Computed values

NaPd₆Si₄ [P-6m2] by r2SCAN → colour CIELAB (L*) 74, colour CIELAB (a*) 3, colour CIELAB (b*) -3, colour CIELAB (C*) 5
Sr₃Ag₂ [P4/mbm] by r2SCAN → colour CIELAB (L*) 83, colour CIELAB (a*) 0.00, colour CIELAB (b*) 1, colour CIELAB (C*) 1
Ti3Ir3Ge2Si [P-62m] by r2SCAN → colour CIELAB (L*) 76, colour CIELAB (a*) 0.00, colour CIELAB (b*) 2, colour CIELAB (C*) 2
SrNiGa₆ [P4/mmm] by r2SCAN → colour CIELAB (L*) 78, colour CIELAB (a*) 3, colour CIELAB (b*) -3, colour CIELAB (C*) 5
Sr3Au2Zn9 [Immm] by r2SCAN → colour CIELAB (L*) 83, colour CIELAB (a*) 3, colour CIELAB (b*) -1, colour CIELAB (C*) 3
CaPt2Sn2 [P21/m] by r2SCAN → colour CIELAB (L*) 84, colour CIELAB (a*) -1, colour CIELAB (b*) 11, colour CIELAB (C*) 11
Y₈GeP₃Se₄ [R-3m] by r2SCAN → colour CIELAB (L*) 57, colour CIELAB (a*) 3, colour CIELAB (b*) -4, colour CIELAB (C*) 5
La₂Mg₆Si₃ [P-62m] by r2SCAN → colour CIELAB (L*) 81, colour CIELAB (a*) 2, colour CIELAB (b*) 5, colour CIELAB (C*) 5